Within r²SCAN+U+rVV10, cesium lithium iron chloride (CsLiFeCl4) (space group #2) is found to have a mh at 3° to [100] of 38 m0.

radium strontium bromide (RaSrBr4) (space group #166) was studied in r²SCAN+rVV10, where its hole effective mass in the ab plane equals 1.2 m0 and its mh* along c equals 1.3 m0.